Calculated properties

## CuMoO₄ [P-1, No. 2]
DFT-r2SCAN results
nearest neighbours (Mo–O): 1.73 Å
nearest neighbours (Cu–O): 1.91 Å

## CaBi₂Cu₂O₄Se₂ [I4/mmm, No. 139]
DFT-HSE06 results
computed band gap with spin-orbit coupling: 0.00 eV

## Cs₂CrBr₆ [Fm-3m, No. 225]
r2SCAN+U+rVV10 results
nearest neighbours (Cr–Br): 2.51 Å
nearest neighbours (Cs–Br): 3.73 Å

## La₅O₂NS₄ [C2/m, No. 12], conduction electrons
r2SCAN+SOC results
Seebeck coefficient at 600 K (doping 1e+18 per cm³): -637 μV/K
Seebeck coefficient at 600 K (doping 1e+19 per cm³): -439 μV/K
Seebeck coefficient at 600 K (doping 1e+20 per cm³): -247 μV/K
Seebeck coefficient at 600 K (doping 1e+21 per cm³): -82 μV/K